{"compound": "Bi2Se3TeY6", "space_group": "C2/m", "method": "r2SCAN+rVV10", "hull distance [meV per atom]": 32, "cohesion energy [eV/atom]": 5.13, "DOS at EF [per eV per atom]": 0.36, "γ_bare [mJ/(mol K²)]": 10.2, "density [g/cm3]": 6.77, "DFT+SOC formation energy [eV/atom]": -1.638}
{"compound": "Al4LaSr", "space_group": "F-43m", "method": "r²SCAN", "hull distance [meV per atom]": 19, "cohesion energy [eV/atom]": 3.75, "DOS at EF [per eV per atom]": 0.52, "γ_bare [mJ/(mol K²)]": 7.38, "density [g/cm3]": 4.05}
{"compound": "Co3La2Ni", "space_group": "R-3m", "method": "r²SCAN", "hull distance [meV per atom]": 63, "cohesion energy [eV/atom]": 4.50, "DOS at EF [per eV per atom]": 0.57, "γ_bare [mJ/(mol K²)]": 8.10, "density [g/cm3]": 8.45}
{"compound": "InLa2Sc", "space_group": "P4/mmm", "method": "r²SCAN", "hull distance [meV per atom]": 66, "cohesion energy [eV/atom]": 3.89, "DOS at EF [per eV per atom]": 0.93, "γ_bare [mJ/(mol K²)]": 8.72, "density [g/cm3]": 6.16}